Within r2SCAN+rVV10, tetragonal Rb$_{2}$SeI$_{4}$ (space group I4/mmm, No. 139) is found to have an electric field gradient (EFG) V$_{zz}$ at iodine nuclei of 58.3 ×10²¹ V/m², an asymmetry parameter η of the I EFG tensor of 0.03, a modulus of the iodine nuclear quadrupole coupling e²Qq/h of 970 MHz and a maximum iodine nuclear quadrupole resonance (NQR) frequency of 291 MHz. Within r2SCAN+rVV10, rhombohedral TlScSeS (space group R3m, No. 160) is found to have an electric field gradient (EFG) V$_{zz}$ at thallium nuclei of -11.0 ×10²¹ V/m², an asymmetry parameter η of the Tl EFG tensor of 0.00, an electric field gradient (EFG) V$_{zz}$ at scandium nuclei of 0.26 ×10²¹ V/m², an asymmetry parameter η of the Sc EFG tensor of 0.00, a modulus of the scandium nuclear quadrupole coupling e²Qq/h of 1.36 MHz and a maximum scandium nuclear quadrupole resonance (NQR) frequency of 0.291 MHz.